Pt3Ni3Cd2 [Pmmm], spin-unpolarized by HSE -> density of states within about 0.2 eV of the Fermi level 0.691 states/eV per atom
U2NiZnSn2 [P-6m2], (0001) plane strained biaxially by +2% by HSE -> density of states within about 0.2 eV of the Fermi level 0.595 states/eV per atom, spin polarisation near the Fermi level 19.48 %